Calculated properties

- marshite (CuI): PBE+D3(BJ) volume of the unit cell 216.2 Å³, number of formula units Z 4
- KGaO2 (I-42d): DFT (PBEsol) conventional cell volume (16 atoms) 239.5 Å³
- ZrTa2N (P4/nmm): r2SCAN meta-GGA volume of the conventional unit cell 123.0 Å³, number of formula units Z 2
- ZnCoS2 (P3m1): r²SCAN+rVV10 cell volume 74.72 Å³, number of formula units Z 1, volume per atom 18.68 Å³
- BiTeSe3 (P2_1/m): r2SCAN meta-GGA unit cell volume 322.8 Å³, number of atoms in the cell 10
- W2AuPd3 (Pmm2): EAM (force field) unit cell volume 98.70 Å³, number of formula units Z 1
- SrMg2InAl (I4mm): SCAN unit-cell volume (Z = 2) 265.0 Å³
- BaWF8 (Cmcm): r2SCAN meta-GGA unit cell volume (Z = 4) 550.4 Å³